Calculated properties

formula & symmetry & system & theory & remark & result \\
\hline
TlCeGeS4 & P-1 & - & r2SCAN+rVV10 & - & effective mass of holes at 2° to the a-axis 37 m_0 \\
HfRhPt & P6$_3$/mmc & - & r2SCAN & - & CIE L* 78; CIELAB a* 1; b* coordinate in CIELAB colour space -2; C* value in CIELAB color space 2 \\
bixbyite In2O3 & Ia-3 & Ga on In's site next to interstitial F & HSE06 & Ga_In–F_i can rearrange into a lower defect & acceptor level (0/1-) above E$_v$ 1.19 eV; acceptor level (0/1-) below E$_c$ 1.41 eV \\
Na$_2$TlAs & P2$_1$/m & - & HISS+SOC & - & calculated direct band gap 0.723 eV \\
PtBiS & P213 & - & PET-MAD-S 1.6 (machine-learned potential) & without LO-TO splitting & highest-frequency Γ mode without LO–TO splitting 249 cm^-1 \\
B-ditantalum pentoxide & - & point defect $\mathrm{Sc_{Ta}}$ & r2SCAN with HSE06 band edges & further charges may be stable & ZPL (e⁻ capture at q = -1) 3.54 eV; structural relaxation energy after a defect of charge -1 captures an electron 1.44 eV; mean phonon energy ħω for electron capture at q = -1 53 meV; HR factor S, lower limit (e⁻ capture, charge state -1) 27.4; classical barrier for electron capture by multiphonon emission at a center of charge -1 0.77 eV; PL peak position for radiative electron capture by the -1 charge state 2.10 eV \\
MgZnZrTiN$_4$ & P2/m & - & r2SCAN & doubtful & m$_e$* 0.54 m_0 \\
Sm$_3$Co$_2$Ge$_4$ & C2/m & - & r2SCAN & - & C$_{46}$ 7.0 GPa \\